Compound	Symmetry	Theory	Result
3C-SiC	-	DFT-r2SCAN	rms vibrational amplitude of silicon along a single axis at T = 0 K 0.039 angstrom; rms vibrational amplitude of carbon along a single axis at T = 0 K 0.047 angstrom
tetragonal AlPS4	P-42c	r2SCAN+rVV10	rms vibrational amplitude of aluminum along a single axis at T = 0 K 0.060 angstrom; rms vibrational amplitude of phosphorus along a single axis at T = 0 K 0.051 angstrom; rms vibrational amplitude of sulfur along a single axis at T = 0 K 0.062 angstrom
tetragonal Rh5Ta4Sb5	I-4	DFT-r2SCAN	rms vibrational amplitude of tantalum along a single axis at T = 0 K 0.028 angstrom; rms vibrational amplitude of rhodium along a single axis at T = 0 K 0.032 angstrom; rms vibrational amplitude of antimony along a single axis at T = 0 K 0.032 angstrom
rhombohedral BaZrB2O6	R-3c	DFT-r2SCAN	rms vibrational amplitude of barium along a single axis at T = 0 K 0.040 angstrom; rms vibrational amplitude of zirconium along a single axis at T = 0 K 0.035 angstrom; rms vibrational amplitude of boron along a single axis at T = 0 K 0.054 angstrom; rms vibrational amplitude of oxygen along a single axis at T = 0 K 0.063 angstrom
monoclinic AsSBr	P2_1/c	r2SCAN+rVV10	rms vibrational amplitude of arsenic along a single axis at T = 0 K 0.049 angstrom; rms vibrational amplitude of sulfur along a single axis at T = 0 K 0.058 angstrom; rms vibrational amplitude of bromine along a single axis at T = 0 K 0.054 angstrom
monoclinic Ca4SrSe5	C2/m	r2SCAN+rVV10	rms vibrational amplitude of strontium along a single axis at T = 0 K 0.042 angstrom; rms vibrational amplitude of calcium along a single axis at T = 0 K 0.052 angstrom; rms vibrational amplitude of selenium along a single axis at T = 0 K 0.043 angstrom
trigonal TiHf2Ba3O9	P-3m1	DFT-r2SCAN	rms vibrational amplitude of barium along a single axis at T = 0 K 0.035 angstrom; rms vibrational amplitude of hafnium along a single axis at T = 0 K 0.026 angstrom; rms vibrational amplitude of titanium along a single axis at T = 0 K 0.039 angstrom; rms vibrational amplitude of oxygen along a single axis at T = 0 K 0.059 angstrom
CrPSe2S2	C2/m	r2SCAN+rVV10	rms vibrational amplitude of chromium along a single axis at T = 0 K 0.044 angstrom; rms vibrational amplitude of phosphorus along a single axis at T = 0 K 0.047 angstrom; rms vibrational amplitude of selenium along a single axis at T = 0 K 0.042 angstrom; rms vibrational amplitude of sulfur along a single axis at T = 0 K 0.056 angstrom